DFT results

HoPO4 (space group I41/amd) was studied in r²SCAN, where its bulk/shear modulus ratio equals 2.26, its vl equals 6.44 km s⁻¹, its transverse speed of sound equals 3.40 km s⁻¹, its average elastic wave velocity vm equals 3.80 km s⁻¹, its θ_Debye equals 497 K and its κph,min equals 1.4 W m-1 K-1.